First-principles data

DFT (PBEsol) predicts that Pd2MnGa (Fm-3m, no. 225) has a cell volume V (Z = 4) of 226.6 Å³.
WC predicts that Ti3Pb (Pm-3m, no. 221) has a cell volume V of 71.74 Å³ and a number of formula units Z of 1.